First-principles data

NbTi₃S₈ (R3̄m, No. 166); r²SCAN+rVV10; magnitude of e²qQ/h at the Nb site 35.2 MHz; frequency of the uppermost Nb NQR line 5.87 MHz
ZnCu₆Ge (P6̄m2, No. 187); DFT-r2SCAN; magnitude of e²qQ/h at the Ge site 3.63 MHz; frequency of the uppermost Ge NQR line 0.605 MHz